Simulation summary

## Yb3CoSn6 (space group Cmcm)
DFT (r2SCAN) results
plasma frequency: 2.08 eV
rms Fermi velocity ⟨v_F²⟩^(1/2): 2.85 ×10⁵ m/s
ρλ: 34.6 ×10⁻¹⁶ Ω m²
minimum plasma frequency: 1.97 eV
highest plasma frequency ω_p in any direction: 2.23 eV
resistivity scaling figure of merit ρλ for the best axis: 30.9 ×10⁻¹⁶ Ω m²